DFT results

orthorhombic SrSi (strontium monosilicide) (Immm, no. 71) by r2SCAN meta-GGA → unit-cell volume 1121 Å³, number of formula units Z 20, volume per atom 28.02 Å³
ThPtP (I41md) by GGA-PBEsol → unit-cell volume (12 atoms) 239.4 Å³
tetragonal Ga2AlAs2Bi (I-4m2, no. 119) by PBEsol+D3(BJ) → volume of the unit cell (12 atoms) 298.1 Å³
monoclinic In5GaN2Bi4 (C2, no. 5) by GGA-PBEsol → unit cell volume 638.3 Å³, number of formula units Z 2
tetragonal AlCo3Fe2 (P4/mmm, no. 123) by r2SCAN meta-GGA → cell volume (6 atoms) 68.64 Å³
orthorhombic Ge3Pb2C3 (Fmm2, no. 42) by DFT-LDA → unit cell volume 523.9 Å³, number of atoms in the cell 32, volume per atom 16.37 Å³
rhombohedral SnInYSrO6 (R3, no. 146) by GGA-PBEsol → cell volume (hexagonal axes) 421.0 Å³, number of atoms in the cell 30, volume per atom 14.03 Å³
WRh (Pmma) by HSE06 hybrid DFT → unit-cell volume (12 atoms) 173.4 Å³
cubic Pd6VSb (Fm-3m, no. 225) by r2SCAN meta-GGA → volume of the unit cell 495.4 Å³, number of atoms in the cell 32, volume per atom 15.48 Å³
rhombohedral PbRb2Se2O8 (R-3m, no. 166) by MACE-MPA-0 (machine-learned potential) → cell volume V (hexagonal axes) 685.5 Å³, number of formula units Z 3
tetragonal YAgPo2 (P4/mmm, no. 123) by PET-MAD-S 1.6 (machine-learned potential) → unit cell volume 125.2 Å³, number of formula units Z 1
scheelite-type yttrium arsenate by r2SCAN meta-GGA → volume of the unit cell (Z = 4) 279.8 Å³
rock-salt ZrB (Fm-3m) by GGA-PBE → conventional cell volume 118.0 Å³, number of formula units Z 4, volume per atom 14.74 Å³
BaI2 (P-62m) by PBEsol+D3(BJ) → unit-cell volume (Z = 3) 344.8 Å³
monoclinic InAl7As7Bi (Cm, no. 8) by HSE06 hybrid DFT → unit cell volume (Z = 2) 782.3 Å³
orthorhombic Al3P2As (C222, no. 21) by GFN1-xTB (tight binding) → volume of the conventional unit cell (24 atoms) 514.5 Å³